First-principles data

Q: What does SevenNet-l3i5 (machine-learned potential) give for BNbO4 (F-43m, cubic)?
A: The volume of the unit cell (24 atoms) is 450.0 Å³ and the volume per atom is 18.75 Å³.

Q: What does CHGNet 0.3.0 (machine-learned potential) give for scandium gallium nitride (Sc2GaN3) (Immm, orthorhombic)?
A: The volume of the unit cell is 131.3 Å³ and the number of formula units Z is 2.

Q: What does r2SCAN+rVV10 give for Cs2ReI4Br2 (C2/m)?
A: The volume of the unit cell is 701.5 Å³ and the number of atoms in the cell is 18.

Q: What does DFT (PBEsol) give for InBNSb (R3m, rhombohedral)?
A: The volume of the unit cell (hexagonal axes, Z = 3) is 205.7 Å³ and the volume per atom is 17.14 Å³.

Task: estimate the r2SCAN+rVV10 result for La2PI2 (P-3m1, trigonal).
Answer: volume of the unit cell (5 atoms) 176.5 Å³

Task: estimate the hybrid DFT (HSE06) result for CaSO (Imm2).
Answer: volume of the unit cell 110.1 Å³ and number of formula units Z 2

Task: estimate the r2SCAN+rVV10 result for La6PTe5 (C2/m, monoclinic).
Answer: volume of the unit cell 785.3 Å³ and number of atoms in the cell 24

Task: estimate the r2SCAN+U result for tantalum molybdenum oxide (TaMo2O8) (Cm, monoclinic).
Answer: volume of the unit cell (Z = 2) 353.3 Å³